First-principles data

Mg2Zn4S3Te3 [P3m1] | PET-OMAD-S (machine-learned potential) | lowest zone-centre optic mode frequency (negative when imaginary): 24.95 1/cm | isotropic average of the lattice thermal conductivity tensor at 300 K: 4.502 W/(m·K) | lattice contribution to the thermal conductivity normal to the c axis at 300 K: 5.394 W/(m·K) | κ_L along the c axis at 300 K: 2.717 W/(m·K) | Tr(κ_L)/3 at 300 K with zero isotopic mass variance: 4.632 W/(m·K)